Within r²SCAN+rVV10, FeSe (space group I-4m2) is found to have a net magnetic moment of 0.00 μB/formula unit. GdKO2 (space group R-3m) was studied in DFT-r2SCAN, where its magnetic moment per formula unit equals 0.00 μB. Within DFT (LDA), Li2HgSn (space group P4/mmm) is found to have a total spin moment of 0.00 μB per formula unit. ReMoTiS6 (space group P3m1) was studied in r²SCAN+rVV10 (remark: another spin order may be lower), where its net moment per formula unit equals 0.72 μB.